First-principles data

When Ti3N4 (space group R-3m) is calculated with HISS, the calculated band gap is 1.0 eV. Experiment gives Ti3N4 (phase not stated) an optical gap of 0.93 eV. We ran HSE06 on BiAlO3 (space group P21/c) and found that its calculated band gap is 4.2 eV. We ran r²SCAN on Nb4TaC2N3 (space group P-6m2) and found that its calculated band gap is 0.0 eV. When (NH4)2Mg3(HPO4)4·8H2O (space group P-1) is calculated with HSE06, the calculated band gap is 7.1 eV. We ran HSE06 on a chemically disordered alloy of (BixTb1−x)2S3 (x = 0.75) (space group Pnma) (remark: 4f levels left out) and found that its calculated band gap is 2.1 eV. When Nb2Pd3Se8 (space group Pbam) is calculated with HSE06, the calculated band gap is 0.9 eV. When GaCd2AgTe4 (space group I-42m) is calculated with r²SCAN+rVV10, the calculated band gap is 1.0 eV. We ran HSE06 on TcNaCl4 (space group P-1) and found that its calculated band gap is 2.9 eV. We ran HSE06 on AuCoBa4 (space group C2/m) (on the lattice of Ba4PtAu) and found that its calculated band gap is 0.0 eV. When IBr3 (space group P-1) (at 1 GPa) is calculated with DD-RSH-CAM, the calculated band gap is 2.4 eV. We ran rev-vdW-DF2 on Cd2Pb3S5 (space group R-3m) and found that its calculated band gap is 0.9 eV. When Au2CdGeS2Se2 (space group C2) is calculated with HSE06, the calculated band gap is 2.1 eV.